First-principles data

Calculations on HfRhNiCu [Pmmm] (-1.6% biaxial strain in the (001) plane) with HSE (remark: without LO-TO splitting) yield a highest Γ-point phonon frequency of 237 cm-1.
Calculations on MnAl2I8 [#12] with r2SCAN+U+rVV10 yield an energy above hull (E_hull) of 0.0 meV per atom, a density ρ of 4.32 g/cc and a SOC-corrected formation energy of -0.752 eV per atom.
Calculations on Sr8PtSi2O14 [#5] with r²SCAN yield an E_form of -2.9 eV per atom.
With r²SCAN, we obtain for Y2Rh3IrGe4 [P-4m2] a Ge 4s orbital occupancy per atom of 1.3, a mean energy of the filled germanium 4s states measured from the Fermi level of -9.88 eV, a Ge 4p orbital occupancy per atom of 2.9 and a mean energy of the filled germanium 4p states measured from the Fermi level of -4.18 eV.
Calculations on SrLa2P2N6 [#2] with r²SCAN yield a mean atomic volume of 15 A^3/atom.
With r²SCAN, we obtain for Ba3SrMg2 [P4/mmm] a crystal binding energy relative to isolated atoms of 1.92 eV per atom and a density ρ of 3.11 g/cc.
Calculations on Sn substituting for Ge in CoNiGe4 [Fmmm] (1 in 16) with PET-OMAD-S (machine-learned potential) yield a substitutional energy of 0.4 eV.
With r²SCAN, we obtain for CsK(NO3)2 [#15] a N–O nearest-neighbor distance of 1.25 Å, a K–O nearest-neighbor distance of 2.73 Å and a Cs–O nearest-neighbor distance of 3.10 Å.
With GGA-PBEsol, we obtain for Mo2AlC MAX phase [#194] a density of states N(E) averaged over approximately EF ± 0.2 eV of 0.486 states/eV per atom.
With HSE, we obtain for BeHg4Se5 [#82] (+1.6% biaxial strain parallel to (100), zero out-of-plane strain) a calculated min. direct gap of 0.476 eV.
Calculations on Al5As2Sb3 [R-3m] (-2% uniaxial strain along [0001]) with GGA-PBEsol yield a mean atomic volume of 21 A^3/atom.
Calculations on Zr3MnRu4 [#123] with r²SCAN yield a Zr 4d projected DOS at the Fermi level (states/eV per Zr atom) of 0.27, a Mn 3d projected DOS at the Fermi level (states/eV per Mn atom) of 0.29 and a Ru 4d projected DOS at the Fermi level (states/eV per Ru atom) of 0.36.
Calculations on MnMoN2 [Pbcm] with r²SCAN yield a mean combined spin moment of each Mn atom and the polarization it induces of 4.67 μB.
With r2SCAN+rVV10, we obtain for Cs2Zn3SiAs4 [#21] a valence-band separation Ev1 − Ev2 of 0.01 eV.
With r²SCAN, we obtain for a complex of a Si-on-Sb substitution and a Ga monovacancy in cubic gallium(III) antimonide (remark: Si_Sb–v_Ga can rearrange into a lower defect) a trap level Et − Ev (2-/3-) of 0.41 eV.
With HSE, we obtain for Tm3CrO6 [#148] (remark: 4f levels left out) a calculated E_gap of 4.9 eV.
With r2SCAN + SOC, we obtain for CeTi2O6 [#15] a thermopower S (undoped, T = 900 K) of 1021 uV/K.
Calculations on Cs3K2PuF9 [#164] with r²SCAN yield an electron effective mass mn* (density of states) of 21 m_e, an effective density of states in the conduction band at 300 K of 2.4e+21 cm⁻³, a ΔE to next CB (same spin) of 0.65 eV, an energy separation to the opposite-spin conduction band minimum of 0.95 eV, a density of states effective mass of holes of 22 m_e and an effective DOS Nv (T = 300 K) of 2.6e+21 cm⁻³.
With r²SCAN, we obtain for KInAs4 [#43] a bulk modulus of 36 GPa.
Calculations on In4HfSn2O12 [P1] with WC yield a calculated E_gap of 1.7 eV.
With r²SCAN, we obtain for La2Mg12Ga7 [P-3] an average Bader volume per La atom of 25.8 Å^3, an average Bader volume per Mg atom of 8.1 Å^3 and an average Bader volume per Ga atom of 44.5 Å^3.
With HSE06 + SOC, we obtain for Al0.5625Ga0.4375As/Hg0.5Zn0.5S on Al0.5625Ga0.4375As(110) a valence band step from Hg0.5Zn0.5S to Al0.5625Ga0.4375As of 0.777 eV, a calculated Eg(Al0.5625Ga0.4375As) of 1.957 eV and a calculated Eg(Hg0.5Zn0.5S) of 1.564 eV.
With r²SCAN, we obtain for Co3Be [#123] an E_form of -0.1 eV per atom.
Calculations on PtZn [#59] (at the lattice parameters of PtAg) with mBEEF yield a density of states N(E) averaged over approximately EF ± 0.4 eV of 0.402 states/eV per atom.